DFT results

AuAlS2 in I-42d by r²SCAN => volume of the conventional unit cell (Z = 4) 333.1 Å³
SbBN2 in P-3m1 by rev-vdW-DF2 => unit cell volume (8 atoms) 112.4 Å³, volume per atom 14.05 Å³
trigonal IrO12Sc2Ti3 in P321 by r2SCAN+U => unit cell volume 595.6 Å³, number of atoms in the cell 54, volume per atom 11.03 Å³
rhombohedral Ni3RuSn4 in R3 by RPBE => cell volume (hexagonal axes, 24 atoms) 415.8 Å³, volume per atom 17.32 Å³
monoclinic Al2GaN3 in Cm by PET-MAD-S 1.6 (machine-learned potential) => cell volume V 257.8 Å³, number of atoms in the cell 24, volume per atom 10.74 Å³
tetragonal BiPt6Sc in P4/mmm by BEEF-vdW => unit cell volume 139.4 Å³, number of formula units Z 1, volume per atom 17.42 Å³
monoclinic AlAsGa2In2P4 in Cm by r²SCAN => cell volume 456.0 Å³, number of formula units Z 2, volume per atom 22.80 Å³
orthorhombic Cl2Cu2O in Fddd by r²SCAN => unit cell volume (Z = 8) 711.7 Å³